| Formula | Space group | Theory | Result |
|---|---|---|---|
| Ba₂HFI₂ | P4̄m2, No. 115 | optPBE-vdW | unit cell volume 177.3 Å³; number of atoms in the cell 6 |
| MnV$_2$B$_4$ | Imm2 | PBEsol | unit cell volume (14 atoms) 113.9 Å³ |
| AgSi$_{15}$C$_{16}$ | Cm | r²SCAN | cell volume V 680.3 Å³; number of formula units Z 2 |
| In$_2$GeSiO$_7$ | Cm | PBE | cell volume (Z = 2) 286.1 Å³ |